First-principles data

TiVMo2N4 (space group P3m1) | PBEsol+DMFT | electronic heat capacity coefficient: 14.344 mJ/(mol K²)
HfNbAsP (space group P63mc) | PBEsol+DMFT | electronic heat capacity coefficient: 4.304 mJ/(mol K²)
Sc2Fe2CoAl (space group C2/m), +2% biaxial strain in the (100) plane | PBEsol+DMFT | electronic heat capacity coefficient: 87.78 mJ/(mol K²)
Ta2MoW5 (space group P-4m2) | PBEsol+DMFT | electronic heat capacity coefficient: 7.360 mJ/(mol K²)
Ni2CuSe6 (space group C2/m) | PBEsol+DMFT | electronic heat capacity coefficient: 10.431 mJ/(mol K²)
Mo2C (space group Pbcn) | PBEsol+DMFT | electronic heat capacity coefficient: 4.149 mJ/(mol K²) [experimental value: Sommerfeld coefficient 6.81 mJ/(mol K²) (alpha-Mo2C, orthorhombic, polycrystal, nominal composition Mo0.65C0.35, calorimetry)]
Ta2ZrV2N5 (space group P3m1) | PBEsol+DMFT | electronic heat capacity coefficient: 6.23 mJ/(mol K²)
TaWMo2 (010) surface (space group Immm), t_film = 6.7 Å | PBEsol+DMFT | electronic heat capacity coefficient: 13.116 mJ/(mol K²)
Y3NiAg2 (space group P4/mmm) | PBEsol+DMFT | electronic heat capacity coefficient: 11.538 mJ/(mol K²)
IrCoGe2 (110) surface (space group Fm-3m), t_film = 8.5 Å | PBEsol+DMFT | electronic heat capacity coefficient: 12.692 mJ/(mol K²)
Ta2Mo2CN (space group P-3m1) | PBEsol+DMFT | electronic heat capacity coefficient: 10.122 mJ/(mol K²)
VTe2 (space group P-3m1), +1.2% shear strain between [1-100] and [0001] | PBEsol+DMFT | electronic heat capacity coefficient: 21.126 mJ/(mol K²)